hybrid DFT (HSE06) run on cubic Nb₆NiPt (Pm-3, No. 200) finished: ΔEf = -0.27 eV/atom
r2SCAN + spin-orbit coupling run on orthorhombic Pb(OH)Br (Pnma, No. 62), electrons in the conduction band finished: Seebeck coefficient α for a doping density of 1e+18/cm³ at 300 K = -591 uV/K, Seebeck coefficient α for a doping density of 1e+19/cm³ at 300 K = -394 uV/K, Seebeck coefficient α for a doping density of 1e+20/cm³ at 300 K = -205 uV/K, Seebeck coefficient α for a doping density of 1e+21/cm³ at 300 K = -63 uV/K
hybrid DFT (HSE06) run on monoclinic ordered In₀.₁₂₅Ga₀.₁₂₅Al₀.₇₅As (Cm, No. 8) finished: mean distance between the arsenic site and the 4 closest atoms = 2.481 Å
r2SCAN+rVV10 run on Gd7CoI12 (P1) finished: elastic tensor component C24 = 0.8 GPa, elastic tensor component C25 = 0.2 GPa, elastic tensor component C26 = 0.0 GPa, elastic tensor component C34 = -2.5 GPa, elastic tensor component C35 = -0.4 GPa, elastic tensor component C36 = 1.3 GPa
DFT (r2SCAN) run on tetragonal Gd₂VO₄(AsO₄) (I-4m2, No. 119) finished: As 4s orbital occupancy per atom = 0.5, centre of gravity of the occupied As 4s states with respect to the top of the valence band = -7.85 eV, As 4p orbital occupancy per atom = 1.2, centre of gravity of the occupied As 4p states with respect to the top of the valence band = -4.37 eV, O 2p orbital occupancy per atom = 4.9, centre of gravity of the occupied O 2p states with respect to the top of the valence band = -1.86 eV
r2SCAN+rVV10 run on TiS2I2 (C2/m) finished: electron effective mass m* (in-plane) = 2.8 m0, electron effective mass mn* (density of states) = 4.4 m0, effective density of states at the conduction band edge at 300 K = 2.3e+20 cm⁻³, CB1–CB2 separation = 0.94 eV, effective mass of a hole (m*h) = 2.1 m0, hole effective mass parallel to the layers = 2.5 m0
r2SCAN shifted to the HSE06 gap run on trigonal MgPtNpO₆ (P-31c, No. 163) finished: n(0) = 2.37, ε∞ = 5.62, refractive index n (λ = 589 nm) = 2.49, double refraction at long wavelengths = 0.316, optical birefringence at 589 nm = 0.373, Abbe no. = 15
r2SCAN+rVV10 run on Ca3In2Sb4 (Pnnm) finished: energy above the convex hull = 4 meV per atom, atomization energy per atom = 3.40 eV/atom, calculated density = 5.04 g cm⁻³, SOC-corrected formation energy = -0.832 eV/atom
r2SCAN+rVV10 run on orthorhombic BaAg₂ZrS₄ (I222, No. 23) finished: effective electron mass in the a direction = 0.55 m0, effective mass of electrons along the crystallographic c axis = 0.79 m0, electron effective mass along [010] = 1.4 m0
r2SCAN+U+rVV10 run on rhombohedral FeC₄O₄·2H₂O (R-3, No. 148) finished: mean on-site interatomic force constant (IFC) for Fe = 178 N/m, mean on-site interatomic force constant (IFC) for H = 251 N/m, mean on-site interatomic force constant (IFC) for C = 784 N/m, mean on-site interatomic force constant (IFC) for O = 460 N/m
hybrid DFT (HSE06) run on HfV3O9 (Ama2) finished: ΔEf = -2.71 eV/atom
DFT (r2SCAN) run on orthorhombic Sr₂Al₆O₁₁ (Pnnm, No. 58), at 600 K finished: phonon thermal conductivity along the a axis = 2.4 W m-1 K-1, κph ∥ b = 1.6 W m-1 K-1, κ_lat (c axis) = 2.6 W m-1 K-1